* MgPbGeCl₆ (P3̄1c): r²SCAN+rVV10 volume of the unit cell (18 atoms) 469.8 Å³, volume per atom 26.10 Å³
* Sr2Hf3O8 (C2/m): MACE-MPA-0 (machine-learned potential) volume of the unit cell (Z = 2) 401.2 Å³, volume per atom 15.43 Å³
* Mg2HgTe3 (Cc): HSEsol volume of the unit cell (24 atoms) 799.9 Å³
* Sn₃P₄ (P6₃/m): PET-OMAD-S (machine-learned potential) volume of the unit cell (14 atoms) 399.8 Å³, volume per atom 28.56 Å³
* V3Ni (Pm-3n): r²SCAN+rVV10 volume of the unit cell (Z = 2) 99.12 Å³, volume per atom 12.39 Å³
* rock-salt ScS (Fm-3m): DFT (PBE) volume of the unit cell (8 atoms) 142.4 Å³
* CsCl-type ZnLa (Pm3̄m): PET-OMAD-S (machine-learned potential) volume of the unit cell 49.72 Å³, number of formula units Z 1
* Pt₂YLa (Amm2): BEEF-vdW volume of the unit cell (8 atoms) 194.8 Å³, volume per atom 24.34 Å³
* InZn₂Pd₃ (P4/mmm): r2SCAN meta-GGA volume of the unit cell (Z = 1) 90.54 Å³
* Na₂TiCl₆ (sodium hexachlorotitanate(IV)) (Fm3̄m): DFT (PBE) volume of the unit cell (Z = 4) 916.0 Å³
* Ni4Mo3WS16 (C2): BEEF-vdW volume of the unit cell 814.2 Å³, number of formula units Z 2
* Ti2FeIr2PdAl2 (P-4m2): r²SCAN-L volume of the unit cell (Z = 1) 112.6 Å³
* ZnCd₃SeTe₃ (R3m): vdW-DF2 volume of the unit cell (hexagonal axes) 858.9 Å³, number of formula units Z 3
* AuCs₃S (Pnma): r²SCAN+rVV10 volume of the unit cell (Z = 4) 842.4 Å³
* CoFeSi (Pnma): HSE06 hybrid DFT (remark: doubtful: it relaxed to a cell whose proportions differ from the given one's by over 8%) volume of the unit cell (12 atoms) 139.1 Å³
* NdSH (P4/nmm): DFT (PBEsol) volume of the unit cell 93.96 Å³, number of atoms in the cell 6
* AgPt (Pm3̄m): EAM (force field) volume of the unit cell 31.92 Å³, number of atoms in the cell 2
* AgCuMgSiTe4 (I-4): PET-OMat-S (machine-learned potential) volume of the unit cell 481.0 Å³, number of atoms in the cell 16, volume per atom 30.06 Å³
* In₄Pt (Im3̄m): r2SCAN meta-GGA volume of the unit cell 252.7 Å³, number of formula units Z 2
* SnSi₂O₆ (C2): revPBE+D3(BJ) volume of the unit cell 241.6 Å³, number of formula units Z 2
* Nb3Pd4Si4 (Immm): DFT (PBEsol) volume of the unit cell 329.9 Å³, number of atoms in the cell 22
* Al₂OsRu₂Ti (Pmma): r2SCAN meta-GGA volume of the unit cell (Z = 2) 164.9 Å³
* HgCd₂S₃ (I4̄m2): DFT-LDA volume of the unit cell 288.7 Å³, number of formula units Z 2, volume per atom 24.06 Å³
* Zn6S5Te (R3): DFT (PBEsol) volume of the unit cell (hexagonal axes, Z = 3) 739.3 Å³
* Mn₃Nb₅ (P4/mmm): r2SCAN meta-GGA volume of the unit cell (8 atoms) 122.0 Å³
* WC-type tantalum monoarsenide: DFT (PBEsol) volume of the unit cell 34.11 Å³, number of formula units Z 1, volume per atom 17.06 Å³
* Mg₂C (magnesium methanide) (Fm3̄m): r2SCAN meta-GGA volume of the unit cell (12 atoms) 158.8 Å³
* Rh₃Cs₂S₄ (Fmmm): r²SCAN+rVV10 volume of the unit cell (Z = 4) 904.0 Å³
* CoBiNaF₆ (P3̄1c): r²SCAN+U volume of the unit cell (Z = 2) 256.0 Å³
* Al₉LaSc₂ (R3̄m): DFT-LDA volume of the unit cell (hexagonal axes) 655.0 Å³, number of atoms in the cell 36
* ScAlO₃ (scandium orthoaluminate) (I4/mcm): WC volume of the unit cell 187.7 Å³, number of formula units Z 4
* TiN (titanium mononitride) (P6₃/mmc): PET-OMAD-S (machine-learned potential) volume of the unit cell 36.85 Å³, number of formula units Z 2